{"compound": "Ca2CrN3", "space_group": "C2/c", "method": "DFT-r2SCAN", "electrons per atom (filled shells, Cr 3d)": 4.3, "band centre from the valence band top (filled shells, Cr 3d) [eV]": -4.67, "electrons per atom (filled shells, N 2p)": 4.4, "band centre from the valence band top (filled shells, N 2p) [eV]": -4.05}
{"compound": "Nb5CrMn4", "space_group": "P4/mmm", "system": "(110) surface, 8.6 Å film", "method": "HSEsol", "computed band gap [eV]": 0.00}
{"compound": "triclinic PtAuCl4", "space_group": "P-1", "method": "r2SCAN+rVV10", "volume [Å³/atom]": 23.7}
{"compound": "triclinic C8H22MnSi2", "space_group": "P-1", "method": "r2SCAN+rVV10", "mean Bader basin volume (Mn) [Å³]": 13.5, "mean Bader basin volume (Si) [Å³]": 4.5, "mean Bader basin volume (C) [Å³]": 14.1, "mean Bader basin volume (H) [Å³]": 6.8}
{"compound": "SrGa2Te4", "space_group": "Cccm", "method": "r2SCAN+rVV10", "energy to give off solid Te [eV per Te atom]": 0.39, "mass that the first step gives off as Te [%]": 17.3}
{"compound": "La3Pt2Cu", "space_group": "Cmcm", "method": "r2SCAN+rVV10", "bulk modulus [GPa]": 77}
{"compound": "triclinic SmB6O8[B(OH)3](OH)5", "space_group": "P-1", "method": "r2SCAN+rVV10", "electron mass (at 9° from [1−10]) [m_e]": 3.5, "electron mass (at 30° from [110]) [m_e]": 5.1, "electron mass (at 14° from [11−1]) [m_e]": 8.0}
{"compound": "ZrPdGe", "space_group": "Pnma", "method": "DFT-r2SCAN", "volume [Å³/atom]": 17.1}
{"compound": "orthorhombic GaAlO3", "space_group": "Pna21", "method": "r2SCAN+rVV10", "shear modulus [GPa]": 93, "Young's modulus [GPa]": 244}
{"compound": "monoclinic Cu2Au5Zn2", "space_group": "C2/m", "method": "DFT-r2SCAN", "volume [Å³/atom]": 15.9}
{"compound": "rhombohedral CaHgO2", "space_group": "R-3m", "method": "DFT-HSE06", "computed least direct gap [eV]": 4.31, "computed band gap with spin-orbit coupling [eV]": 3.79, "density [g/cm³]": 6.48, "energy above competing phases [meV/atom]": -129}
{"compound": "Ca3SnO(110)/CuInSe2(110) interface", "method": "r2SCAN+rVV10", "work of separation [J/m²]": 1.24, "shortest distance across [Å]": 2.86, "interface dipole [eV]": -2.14}